DFT results

monoclinic Ra2LuAg5S6 (C2/m) was studied in r²SCAN, where its energy above hull equals 0.0 meV/atom, its cohesive energy equals 3.99 eV/atom, its density equals 6.79 g/cm³ and its formation energy with spin-orbit coupling equals -1.174 eV/atom. Within r²SCAN+U, triclinic Li6Mn2O7 (P-1) is found to have an energy above hull of 31 meV/atom and a density of 3.39 g/cm³.